non-crystalline Se<sub>0.75</sub>Ge<sub>0.16</sub>Te<sub>0.09</sub> | r2SCAN+rVV10 (remark: a learned potential made the glass) | harmonic specific heat at 100 K 0.214 J/(g K) | harmonic specific heat at 150 K 0.253 J/(g K) | harmonic specific heat at 200 K 0.272 J/(g K) | harmonic specific heat at 250 K 0.282 J/(g K) | harmonic specific heat at 300 K 0.288 J/(g K) | harmonic specific heat at 400 K 0.294 J/(g K)
trigonal PbSiC [P-3m1] | AM05 | calculated electronic band gap 0.0 eV
Fm-3m Pt(110) on P31c Ge3N4(10-10) | r2SCAN+rVV10 | shortest nearest-neighbor distance across the interface 1.97 Å | interface dipole (ID) 0.64 eV
SrIrP [P213], (110) surface, ending in SrIrP over IrP | DFT-r2SCAN | vacuum work function 3.2 eV
trigonal Ag<sub>2</sub>NiO<sub>3</sub> [P-3m1] | r2SCAN+U | density of electronic states at ε<sub>F</sub> 0.37 per eV per atom
orthorhombic LiP<sub>5</sub> [Pna2<sub>1</sub>] | DFT-r2SCAN | Fröhlich α (electrons) 0.603 | polaron binding energy for electrons 13 meV | conduction-band polaron mass 0.45 m_e | Fröhlich polaron coupling constant for holes 0.696 | polaronic binding energy of a hole 15 meV | polaron effective mass m<sub>p</sub>* (holes) 0.68 m_e
triclinic TaSe<sub>4</sub>Cl<sub>6</sub> [P-1] | r2SCAN+rVV10 | V<sub>zz</sub>(Ta) -12.7 ×10²¹ V/m² | Ta-site field-gradient asymmetry parameter 0.27 | magnitude of C<sub>Q</sub>(Ta) 977 MHz | highest Ta NQR frequency 208 MHz
hexagonal cadmium sulfide (11-20) on top of scandium niobate (010) | r2SCAN+rVV10 | interfacial work of separation 0.85 J/m² | shortest nearest-neighbor distance across the interface 2.30 Å | interface dipole (ID) 0.22 eV
monoclinic BaSbAsP [C2] | LAK (remark: doubtful: it includes the strain energy of another functional's geometry) | formation energy -0.7 eV/atom
orthorhombic Sc<sub>7</sub>Sb<sub>2</sub>Te<sub>2</sub> [Imm2] | DFT-r2SCAN | shortest Sc–Sb bond length 2.84 Å | shortest Sc–Te bond length 2.85 Å
monoclinic Nb<sub>7</sub>Ga<sub>3</sub> [C2/m] | DFT-r2SCAN | interband ε<sub>2</sub> averaged over 800–2500 nm 51
Sc2ZrRh3Ge3 [Amm2] | DFT-r2SCAN | elastic constant C<sub>11</sub> 239 GPa | elastic constant C<sub>12</sub> 120 GPa | elastic constant C<sub>13</sub> 130 GPa | elastic constant C<sub>22</sub> 275 GPa | elastic constant C<sub>23</sub> 102 GPa | elastic constant C<sub>33</sub> 258 GPa
tetragonal Bi<sub>2</sub>O<sub>2</sub>Se [I4/mmm] | DFT-HSE06 | calculated minimum direct band gap 2.12 eV
monoclinic Nb<sub>2</sub>Se<sub>3</sub> [P2<sub>1</sub>/m], +3.6% biaxial strain parallel to (100), zero out-of-plane strain | PBEsol+D3(BJ)-ATM | near-Fermi-level density of states (DOS, window half-width ≈ 0.2 eV) 0.521 states/eV per atom | energy relative to the unstrained structure 32.42 meV/atom | mean biaxial stress (tension positive) 6.937 GPa
hexagonal Fr<sub>3</sub>P [P6<sub>3</sub>/mmc] | r2SCAN+rVV10 | formation energy -0.2 eV/atom
monoclinic NaYSn<sub>2</sub>Br<sub>8</sub> [P2/m] | r2SCAN+rVV10 | energy above the ground-state hull 37 meV/atom | cohesion energy 3.41 eV/atom | D<sub>calc</sub> 4.14 g cm⁻³ | ΔH<sub>f</sub> (incl. SOC) -1.382 eV/atom